At the GGA-PBE level, marcasite FeS2 (space group Pnnm) shows a volume of the unit cell (Z = 2) of 81.40 Å³.

According to r²SCAN, rhombohedral HfSi6C2Ge5 (space group R3m) has a volume of the unit cell (hexagonal axes, Z = 3) of 789.6 Å³.

According to r²SCAN, tetragonal ordered Ga0.5Al0.5P (space group P-4m2) has a volume of the unit cell (4 atoms) of 81.56 Å³.

At the GGA-PBEsol level, hexagonal Mn5Si (space group P-62m) shows a volume of the unit cell (Z = 1) of 62.91 Å³.

At the GGA-PBE level, monoclinic Mn5Ga3Al2 (space group C2/m) shows a volume of the unit cell of 266.5 Å³ and a number of formula units Z of 2.

At the HSE level, Ca2Rh3Mg (space group R-3m) shows a volume of the unit cell (hexagonal axes, Z = 3) of 332.8 Å³ and a volume per atom of 18.49 Å³.

At the r²SCAN+D3(BJ) level, monoclinic AlBr3 (space group C2/m) shows a volume of the unit cell of 431.1 Å³ and a number of formula units Z of 4.

According to MS-B86bl, CrB-type SrSi has a volume of the unit cell (Z = 4) of 226.3 Å³ and a volume per atom of 28.29 Å³.

At the HSE level, hexagonal PdPtGe (space group P6_3mc) shows a volume of the unit cell of 94.80 Å³ and a number of atoms in the cell of 6.

According to r²SCAN+rVV10, rhombohedral CsAgTe (space group R-3) has a volume of the unit cell (hexagonal axes) of 2142 Å³ and a number of atoms in the cell of 54.

According to PET-OMat-S (machine-learned potential), tetragonal AlB2N3 (space group I-4m2) has a volume of the unit cell (Z = 2) of 88.59 Å³.

According to r²SCAN+SOC, tetragonal ordered Sn0.5Si0.5C (space group P-4m2) has a volume of the unit cell (4 atoms) of 51.94 Å³.